First-principles data

According to derived from a calculation of effective masses (r2SCAN on HSE06+D3's structure, without spin-orbit coupling), NaGaTe2 in I4/mcm has an electron–hole directional contrast (r2SCAN) of 3.2.